Simulation summary

compound & space group & case & method & harmonic heat capacity at 298 K by a learned potential [J/(mol K)] & expt. \\
\hline
Au3La3Sb4 & I-43d & - & PET-MAD, harmonic, at constant volume, on a structure that the potential relaxed and DFT didn't & 245 & - \\
Rb2Sn2O3 & R-3m & - & a learned potential, harmonic, at constant volume, on a structure that the potential relaxed and DFT didn't & 154.7 & - \\
NiAs-type BaO & - & - & a learned potential, harmonic, at constant volume, on a structure that the potential relaxed and DFT didn't & 46.0 & BaO (Fm-3m): heat capacity 47.3 J/(mol K) (298.15 K) \\
TiNF & Pmmn & - & a learned potential, harmonic, at constant volume, on a structure that the potential relaxed and DFT didn't & 55.8 & - \\
WCsO4H & P2_1/c & - & a learned potential, harmonic, at constant volume, on a structure that the potential relaxed and DFT didn't & 122.5 & - \\
BeSO4 & Pc & - & a learned potential, harmonic, at constant volume, on a structure that the potential relaxed and DFT didn't & 82.2 & BeSO4 (tetragonal, I-4): heat capacity 85.7 J/(mol K) (single crystal, 298 K) \\
TaSrCsO4 & P4/nmm & - & a learned potential, harmonic, at constant volume, on a structure that the potential relaxed and DFT didn't & 144.2 & - \\
Ca3SbH(BH4)2 & P21 & - & a learned potential, harmonic, at constant volume, on a structure that the potential relaxed and DFT didn't & 190 & - \\
PtBaGe2 & Cmcm & - & a learned potential, harmonic, at constant volume, on a structure that the potential relaxed and DFT didn't & 96.4 & - \\
AlUSi & P6/mmm & - & PET-OMat, harmonic, at constant volume, on a structure that the potential relaxed and DFT didn't & 67.5 & - \\
ScTiBe2Ge2 & P63/mmc & element: Ge & a learned potential, harmonic, at constant volume, on a structure that the potential relaxed and DFT didn't & 123.6 & - \\
BeCoB & Fdd2 & - & a learned potential, harmonic, at constant volume, on a structure that the potential relaxed and DFT didn't & 53.4 & - \\
Pb3GeS4 & P2_13 & - & a learned potential, harmonic, at constant volume, on a structure that the potential relaxed and DFT didn't & 188.8 & - \\
Cu3Y4CaLi2 & P4/mmm & element: Ca & a learned potential, harmonic, at constant volume, on a structure that the potential relaxed and DFT didn't & 238 & - \\
Tl3AsSe3 & R3m & - & a learned potential, harmonic, at constant volume, on a structure that the potential relaxed and DFT didn't & 170.1 & heat capacity 176 J/(mol K) (hexagonal, single crystal) \\
LiCaSb & P4/nmm & - & a learned potential, harmonic, at constant volume, on a structure that the potential relaxed and DFT didn't & 68.7 & - \\